| Formula | Space group | Functional | Remark | Total magnetic moment [μB per formula unit] |
|---|---|---|---|---|
| CuAuCrO$_5$ | I4/mmm, tetragonal | r²SCAN+U | - | 0.00 |
| Ba$_2$ZrSnO$_6$ | P4/mmm, tetragonal | HSEsol | - | 0.00 |
| In3PaBr7 | Cm | r²SCAN+rVV10 | - | 1.00 |
| Rb$_3$NbS$_4$ | I-43m, cubic | r²SCAN+D3 | - | 0.00 |
| ScTl | P4/mmm, tetragonal | r²SCAN | the magnetic order is undecided | 0.00 |
| La2SnI2 | P-3m1 | r²SCAN | - | 0.00 |
| Li$_9$Cu$_5$Si$_5$ | I-4, tetragonal | r²SCAN | - | 0.00 |
| UO$_2$Cl | Cmcm, orthorhombic | r²SCAN+rVV10 | - | 0.00 |
| KNi$_2$O$_4$ | P-1, triclinic | r²SCAN+U | - | 0.00 |
| CsAlSi | P4/nmm | r²SCAN | - | 0.00 |
| K3NaMg2Si2O8 | Pc | r²SCAN+rVV10 | - | 0.00 |
| Mn$_2$VSbO$_6$ | Pnma, orthorhombic | r²SCAN+U | - | 0.00 |